formula  space group  theory  volume of the conventional unit cell [Å³]  number of atoms in the cell
monoclinic ordered Mg2Sn0.5Si0.5O4  C2/m  SevenNet-0 (machine-learned potential)  307.1  28